We ran LDA on InO (space group I4/mmm) and found that its conventional cell volume (8 atoms) is 140.9 Å³ and its volume per atom is 17.62 Å³. When rhombohedral VFeO3 (space group R3c, no. 161) is calculated with PBEsol (remark: doubtful), the unit cell volume (hexagonal axes, Z = 6) is 289.5 Å³. When monoclinic ordered Al1.5In0.5O3 (space group Pc, no. 7) is calculated with SevenNet-0+D3(BJ) (machine-learned potential), the unit-cell volume (20 atoms) is 184.7 Å³. When HgTe6 (space group C2) is calculated with r²SCAN+rVV10, the unit-cell volume is 466.6 Å³ and the number of formula units Z is 2. We ran HSE06 on Nb4Rh4SbP3 (space group P-43m) and found that its unit cell volume is 205.5 Å³ and its number of formula units Z is 1. We ran SevenNet-0 (machine-learned potential) on tetragonal Cs2NaNbSe4 (space group I-42m, no. 121) and found that its cell volume (16 atoms) is 582.5 Å³ and its volume per atom is 36.41 Å³. When CaLaRu2Ga2 (space group P4mm) is calculated with r²SCAN, the unit cell volume is 132.8 Å³ and the number of atoms in the cell is 6. We ran PET-OMAD-S (machine-learned potential) on HfWO5 (space group Pm) and found that its volume of the unit cell is 95.25 Å³, its number of atoms in the cell is 7 and its volume per atom is 13.61 Å³. We ran LDA on AlSb (space group F-43m) and found that its volume of the conventional unit cell is 227.0 Å³ and its number of atoms in the cell is 8. We ran r²SCAN+D3(BJ) on monoclinic Sn2S3Te (space group C2/m, no. 12) and found that its unit cell volume is 635.9 Å³ and its number of formula units Z is 4. We ran r²SCAN on monoclinic CsLiZrBr4Cl2 (space group C2, no. 5) and found that its volume of the unit cell (Z = 2) is 649.3 Å³ and its volume per atom is 36.07 Å³. When rhombohedral Zr3CN (space group R-3, no. 148) is calculated with PET-OMat-S (machine-learned potential), the volume of the unit cell (hexagonal axes, 30 atoms) is 449.3 Å³.